Calculated properties

According to r2SCAN, Rh4IrCu (space group C2/m) has a net spin moment (with spin-orbit coupling) of 1.37 μB per formula unit.
According to r2SCAN, rhombohedral Ba6RhPd2Pt (space group R3, no. 146) has an electrons per atom (filled shells, Ba 5p) of 6.0, a band centre from the Fermi level (filled shells, Ba 5p) of -13.91 eV, an electrons per atom (filled shells, Rh 4d) of 9.1, a band centre from the Fermi level (filled shells, Rh 4d) of -1.52 eV, an electrons per atom (filled shells, Pd 4d) of 9.7 and a band centre from the Fermi level (filled shells, Pd 4d) of -2.66 eV.
At the PBEsol level, tetragonal Rb2PtF4Cl2 (space group I4/mmm, no. 139) (constrained to the Cs2PtF4Cl2 lattice) shows a lowest optical phonon at the zone centre (negative if imaginary) of -67.65 cm⁻¹, a mean electronic relative permittivity of 2.569, a long-wavelength refractive index (mean over directions) of 1.603 and a birefringence (extraordinary less ordinary index) of 0.160.
At the r2SCAN level, hexagonal Hf6PdIn2 (space group P-62m, no. 189) shows an electrons per atom (filled shells, In 5p) of 2.5 and a band centre from the Fermi level (filled shells, In 5p) of -2.49 eV.